Computed values

Within DFT (r2SCAN), O11 Sb4 Sr1 (space group P6322) is found to have a calculated band gap of 1.6 eV.